Calculated properties

* Ta3Si4 (I4/mmm): r2SCAN magnetic moment 0.00 μB/formula unit
* Li2SiO3 (Cmc21): HSE06 magnetic moment 0.00 μB/formula unit
* infinite-layer CaFeO2 (P4/mmm, no. 123): optB88-vdW+U (remark: other calculations of this phase find no net moment) total spin moment 4.00 μB/formula unit
* Ca(OH)Br (P63mc, no. 186): rev-vdW-DF2 total spin moment 0.00 μB per formula unit
* Cs2Sn2O3 (R-3m, no. 166): r2SCAN magnetic moment 0.00 μB/formula unit
* Y2MnCoSi2 (P21/m, no. 11): r2SCAN total magnetic moment per formula unit 0.00 μB
* CaCd2MnTe4 (Pmn21, no. 31): r2SCAN+rVV10 magnetic moment per formula unit 0.00 μB
* SiAsSe (Pnna, no. 52): HSE06+D3 total magnetic moment 0.00 μB per formula unit
* Fe6SnGe (P4/mmm, no. 123): r2SCAN magnetic moment 15.59 μB/formula unit
* Fe2Cr3O12 (C2/c, no. 15): r2SCAN+U+rVV10 magnetic moment 0.00 μB/formula unit
* C8H4Cu3IN8 (C2/m): r2SCAN+rVV10 net moment per formula unit 0.00 μB
* Bi2O2(SO3) (Pc, no. 7): r2SCAN+rVV10 total spin moment per formula unit 0.00 μB
* ReF5 (I4/m, no. 87): r2SCAN+rVV10 net moment m per formula unit 0.00 μ_B
* Mn3Co3Pt2Ni2 (P4mm, no. 99): PBEsol (remark: another spin order may be lower) magnetic moment per formula unit 17.79 μB
* CaTa2O6 (Pm-3): r2SCANh magnetic moment 0.00 μB/formula unit
* Ba2Rh3 (Fdd2, no. 43): r2SCAN total magnetic moment per formula unit 0.43 μB
* YbMn2Ge2 (I4/mmm, no. 139): LDA+SOC (remark: not the ground state; 4f moments left out) magnetic moment 4.55 μB/formula unit
* ScCr2Ga4 (I4/mmm, no. 139): HSE06 (remark: other calculations of this phase find no net moment) total magnetic moment 5.76 μB/formula unit
* ZnAl2Ir2O7 (R3m, no. 160): r2SCAN net magnetisation 0.00 μB per formula unit
* CuC4N6 (P42/mnm, no. 136): vdW-DF-cx (remark: another spin order may be lower) total spin moment 1.00 μB per formula unit
* Sr3YbRhO6 (R-3c, no. 167): r2SCAN total magnetic moment per formula unit 0.00 μB
* ZnPt3O6 (Cmmm, no. 65): r2SCAN+U magnetic moment per formula unit 0.00 μB
* TaCoNi6 (P4/mmm, no. 123): r2SCAN magnetic moment 0.00 μB per formula unit
* Na6SnBr8 (Fm-3m, no. 225): HSE06 net moment per formula unit 0.00 μB